Crystal & Space group & Functional & Result \\
\hline
In2GaBi & P21/m & r2SCAN+rVV10 & unscreened Drude plasma energy 7.37 eV; minimum principal-axis bare plasma energy ħω_p,min 5.98 eV; lowest plasmon energy 11.94 eV; plasmonic figure of merit −ε′/ε″ at 633 nm 1.2; solar absorptance of an opaque sample 18 %; fraction of daylight transmitted by a 10-nm-thick film 13 % \\
Mg3Pd4Ga7 & C2/m & r2SCAN meta-GGA & unscreened Drude plasma energy 4.99 eV; minimum principal-axis bare plasma energy ħω_p,min 4.18 eV; lowest plasmon energy 14.02 eV; plasmonic figure of merit −ε′/ε″ at 633 nm 0.18; solar absorptance of an opaque sample 36 %; fraction of daylight transmitted by a 10-nm-thick film 21 % \\
MgSn & C2/m, monoclinic & r2SCAN meta-GGA & unscreened Drude plasma energy 7.16 eV; minimum principal-axis bare plasma energy ħω_p,min 5.45 eV; lowest plasmon energy 13.01 eV; plasmonic figure of merit −ε′/ε″ at 633 nm 0.11; solar absorptance of an opaque sample 29 %; fraction of daylight transmitted by a 10-nm-thick film 13 % \\
InMgSn2Sr & I-4m2, tetragonal & r2SCAN meta-GGA & unscreened Drude plasma energy 4.41 eV; minimum principal-axis bare plasma energy ħω_p,min 3.38 eV; lowest plasmon energy 11.67 eV; solar absorptance of an opaque sample 45 %; fraction of daylight transmitted by a 10-nm-thick film 21 %; width of the hyperbolic region 0.00 eV \\
BiInLa2 & Cmcm, orthorhombic & r2SCAN+rVV10 & unscreened Drude plasma energy 1.80 eV; minimum principal-axis bare plasma energy ħω_p,min 0.79 eV; lowest plasmon energy 11.41 eV; solar absorptance of an opaque sample 57 %; fraction of daylight transmitted by a 10-nm-thick film 32 %; width of the hyperbolic region 0.00 eV \\
Al2GaY & Cmcm, orthorhombic & r2SCAN meta-GGA & unscreened Drude plasma energy 4.48 eV; minimum principal-axis bare plasma energy ħω_p,min 4.02 eV; lowest plasmon energy 14.18 eV; solar absorptance of an opaque sample 41 %; fraction of daylight transmitted by a 10-nm-thick film 19 %; width of the hyperbolic region 0.00 eV \\
CdLaPd & P-62m, hexagonal & r2SCAN meta-GGA & unscreened Drude plasma energy 3.35 eV; minimum principal-axis bare plasma energy ħω_p,min 2.94 eV; lowest plasmon energy 10.43 eV; plasmonic figure of merit −ε′/ε″ at 633 nm 0.51; solar absorptance of an opaque sample 40 %; fraction of daylight transmitted by a 10-nm-thick film 37 % \\
BiSb2Se3Y6 & C2/m, monoclinic & r2SCAN+rVV10 & unscreened Drude plasma energy 3.96 eV; minimum principal-axis bare plasma energy ħω_p,min 3.76 eV; lowest plasmon energy 15.43 eV; solar absorptance of an opaque sample 59 %; fraction of daylight transmitted by a 10-nm-thick film 52 %; width of the hyperbolic region 0.00 eV \\
CeCrOS2 & C2/m, monoclinic & r2SCAN meta-GGA & unscreened Drude plasma energy 0.60 eV; minimum principal-axis bare plasma energy ħω_p,min 0.43 eV; lowest plasmon energy 17.20 eV; solar absorptance of an opaque sample 73 %; fraction of daylight transmitted by a 10-nm-thick film 55 %; width of the hyperbolic region 0.00 eV \\
Zn2Ga3 & C2/m & r2SCAN meta-GGA & unscreened Drude plasma energy 10.80 eV; minimum principal-axis bare plasma energy ħω_p,min 9.83 eV; lowest plasmon energy 13.30 eV; plasmonic figure of merit −ε′/ε″ at 633 nm 1.7; solar absorptance of an opaque sample 10 %; fraction of daylight transmitted by a 10-nm-thick film 9 % \\
Mg6ScY2 & P6/mmm, hexagonal & r2SCAN meta-GGA & unscreened Drude plasma energy 4.26 eV; minimum principal-axis bare plasma energy ħω_p,min 3.69 eV; lowest plasmon energy 11.74 eV; plasmonic figure of merit −ε′/ε″ at 633 nm 0.63; solar absorptance of an opaque sample 34 %; fraction of daylight transmitted by a 10-nm-thick film 35 % \\
Sr3Rh7Zn2 & R-3m & r2SCAN meta-GGA & unscreened Drude plasma energy 3.11 eV; minimum principal-axis bare plasma energy ħω_p,min 1.85 eV; lowest plasmon energy 21.69 eV; plasmonic figure of merit −ε′/ε″ at 633 nm 0.52; solar absorptance of an opaque sample 33 %; fraction of daylight transmitted by a 10-nm-thick film 22 % \\